CaNd3Sc4Te8 (space group No. 164) was studied in DFT (r2SCAN), where its unit cell volume (16 atoms) equals 465.3 Å³ and its volume per atom equals 29.08 Å³.
Within DFT (PBEsol), ordered Ga0.875Al0.125P0.375As0.625 (space group No. 6) is found to have a unit cell volume of 347.2 Å³ and a number of atoms in the cell of 16.